First-principles data

Pt2Al intermetallic [#139] by DFT (PBEsol) -> elastic tensor component C33 279.9 GPa, elastic tensor component C44 78.89 GPa, νH 0.360, polycrystalline longitudinal sound velocity 4.480 km/s, shear sound speed (polycrystalline) 2.096 km/s, θD from the mean sound velocity 288.7 K
C36H20F4N10O8 [#2] by r2SCAN+rVV10 -> mean Bader charge on carbon atoms 0.28 e, mean Bader charge on hydrogen atoms 0.14 e, mean Bader charge on oxygen atoms -0.48 e, mean Bader charge on nitrogen atoms -0.66 e, mean Bader charge on fluorine atoms -0.67 e
Ag5Zn4Al intermetallic [#123] by r2SCAN meta-GGA -> plasma frequency 8.18 eV, RMS Fermi velocity 13.5 ×10⁵ m/s, product of resistivity and mean free path 10.2 ×10⁻¹⁶ Ω m², minimum plasma frequency 7.61 eV, maximum plasma frequency 8.45 eV, best-axis ρλ 9.49 ×10⁻¹⁶ Ω m²
fcc Cu (111) on bcc Mo (110), fit 3 by r2SCAN+rVV10 -> work of interfacial separation 3.98 J m-2, smallest cross-interface atomic separation 2.48 angstrom, contact potential 0.0781 eV
Sr3NbN3 (strontium niobium nitride) [#176] by r2SCAN meta-GGA -> mn* parallel to the (001) plane 5.3 mₑ, c-axis electron effective mass 1.5 mₑ
BeCdSi2P4 [#82] by r2SCAN meta-GGA -> valence-band hole effective mass within the ab plane 0.46 mₑ, c-axis hole effective mass 0.49 mₑ
Na2ZnSi2O6 [#43] by r2SCAN meta-GGA -> energy above hull (E_hull) 0.0 meV/atom, cohesive energy (E_coh) 5.27 eV per atom, crystallographic density Dx 3.11 g/cm³ [measured: density = 3.1 g/cm³ (zinc chkalovite)]
K3AsS4 [Pnma] by r2SCAN+rVV10 -> m*_DOS (electrons) 1.1 mₑ, conduction band effective density of states Nc at 300 K 3e+19 per cm³, energy offset of the second conduction band from the first 0.11 eV, hole effective mass mp* 2.6 mₑ, hole density-of-states effective mass 2.3 mₑ, Nv at 300 K 8.8e+19 per cm³
LaPd intermetallic [#63] by r2SCAN meta-GGA -> N_5d(EF) of La in states/(eV·La atom) 0.91, N_4f(EF) of La in states/(eV·La atom) 0.089, N_4d(EF) of Pd in states/(eV·Pd atom) 0.098
Cs5RbZnFeO5 [#8] by r2SCAN+U -> energy above hull (E_hull) 18 meV/atom, crystallographic density Dx 4.80 g/cm³
CaMg5S6 [C2/m], at 600 K by r2SCAN meta-GGA -> force from third-order IFCs as % of that from second-order IFCs at classical thermal displacements 25, Γ_4ph as a percentage of Γ_total for heat-carrying phonons 20
DyMoB4 (dysprosium molybdenum boride) [#55] by r2SCAN meta-GGA (remark: 4f levels left out) -> linear pressure coefficient of Eg -4.8 meV/GPa, theoretical derivative of the band gap with respect to ln V 1.07 eV, theoretical direct band gap deformation potential ∂Eg,dir/∂ln V 0.65 eV, modulus of hydrostatic compression 224 GPa